{"formula": "LaIr3Pb2", "sg": "P6/mmm", "xc": "r2SCAN+rVV10", "unit cell volume (Z = 1) [Å³]": 126.0}
{"formula": "VRh8", "sg": "I4/mmm", "xc": "hybrid DFT (HSE06)", "unit cell volume (18 atoms) [Å³]": 241.0}
{"formula": "Ba3Al2O5F2", "sg": "I4/mmm", "xc": "DFT (r2SCAN)", "unit cell volume (Z = 2) [Å³]": 337.0}
{"formula": "chalcopyrite CuBSe2", "xc": "r2SCAN+rVV10", "unit cell volume (16 atoms) [Å³]": 267.5}